Li7Sn3 in P21/m by DFT (r2SCAN) → unit cell volume 364.2 Å³, number of formula units Z 2